Calculated properties

| Formula | Space group | Functional | Result |
|---|---|---|---|
| LaAgTi$_2$O$_6$ | P2/c | r2SCANh | conventional cell volume (Z = 2) 232.2 Å³ |
| CdRhNiSn | F-43m | rMS-RPBEl | unit-cell volume 253.2 Å³; number of formula units Z 4 |